{"compound": "FeNiSe", "space_group": "P3̄m1, trigonal", "method": "PBEsol+DMFT", "largest persistent d-electron local moment in the paramagnet [μ_B]": 2.376, "max. instantaneous d moment [μ_B]": 2.640}
{"compound": "Ti2GeN", "space_group": "R-3m", "method": "PBEsol+DMFT", "largest persistent d-electron local moment in the paramagnet [μ_B]": 0.138, "max. instantaneous d moment [μ_B]": 1.560, "mass enhancement m*/m": 1.201}
{"compound": "Ba₂SnMnO₆", "space_group": "Fm3̄m, cubic", "method": "PBEsol+DMFT", "remark": "not the ground state", "largest persistent d-electron local moment in the paramagnet [μ_B]": 3.010, "max. instantaneous d moment [μ_B]": 3.205}
{"compound": "Nb3W5", "space_group": "Im-3m", "method": "PBEsol+DMFT", "largest persistent d-electron local moment in the paramagnet [μ_B]": 0.000, "max. instantaneous d moment [μ_B]": 1.700, "mass enhancement m*/m": 1.024}
{"compound": "Sc3Pd2Ni", "space_group": "P4/mmm", "method": "PBEsol+DMFT", "largest persistent d-electron local moment in the paramagnet [μ_B]": 0.060, "max. instantaneous d moment [μ_B]": 1.021, "mass enhancement m*/m": 1.069}
{"compound": "Ba3SrCu2O6", "space_group": "C2", "method": "PBEsol+DMFT", "largest persistent d-electron local moment in the paramagnet [μ_B]": 0.033, "max. instantaneous d moment [μ_B]": 0.866}
{"compound": "wurtzite-derived zinc titanium nitride", "method": "PBEsol+DMFT", "largest persistent d-electron local moment in the paramagnet [μ_B]": 0.000, "max. instantaneous d moment [μ_B]": 1.314}
{"compound": "Ni₅Al₃", "space_group": "Cmmm, orthorhombic", "system": "+2% biaxial strain in (100), no Poisson relaxation", "method": "PBEsol+DMFT", "largest persistent d-electron local moment in the paramagnet [μ_B]": 0.071, "max. instantaneous d moment [μ_B]": 1.000, "mass enhancement m*/m": 1.332}
{"compound": "MnCoHfSi₂", "space_group": "I4̄m2, tetragonal", "method": "PBEsol+DMFT", "largest persistent d-electron local moment in the paramagnet [μ_B]": 0.571, "max. instantaneous d moment [μ_B]": 1.915, "mass enhancement m*/m": 1.426}
{"compound": "TiTaNb₂N₄", "space_group": "P4mm, tetragonal", "system": "at the lattice parameters of HfTaNb₂N₄", "method": "PBEsol+DMFT", "largest persistent d-electron local moment in the paramagnet [μ_B]": 0.115, "max. instantaneous d moment [μ_B]": 1.596}
{"compound": "VW₂CN₂", "space_group": "P3m1, trigonal", "method": "PBEsol+DMFT", "largest persistent d-electron local moment in the paramagnet [μ_B]": 0.086, "max. instantaneous d moment [μ_B]": 1.723}
{"compound": "WCo₄Pt", "space_group": "F4̄3m, cubic", "method": "PBEsol+DMFT", "largest persistent d-electron local moment in the paramagnet [μ_B]": 0.445, "max. instantaneous d moment [μ_B]": 1.503, "mass enhancement m*/m": 1.620}
{"compound": "Ru₄Ir", "space_group": "R3̄m, rhombohedral", "method": "PBEsol+DMFT", "largest persistent d-electron local moment in the paramagnet [μ_B]": 0.127, "max. instantaneous d moment [μ_B]": 1.591}
{"compound": "CrAg₇", "space_group": "I4/mmm, tetragonal", "method": "PBEsol+DMFT", "remark": "not the ground state", "largest persistent d-electron local moment in the paramagnet [μ_B]": 4.586, "max. instantaneous d moment [μ_B]": 4.634}
{"compound": "Li₃NbS₃Te", "space_group": "R3m, rhombohedral", "system": "(0001) in-plane biaxial strain of -1%", "method": "PBEsol+DMFT", "largest persistent d-electron local moment in the paramagnet [μ_B]": 0.000, "max. instantaneous d moment [μ_B]": 1.668}
{"compound": "TaW₂Mo", "space_group": "P4mm, tetragonal", "system": "(1 1 0) surface, thickness t = 4.5 Å", "method": "PBEsol+DMFT", "largest persistent d-electron local moment in the paramagnet [μ_B]": 0.166, "max. instantaneous d moment [μ_B]": 1.773, "mass enhancement m*/m": 1.046}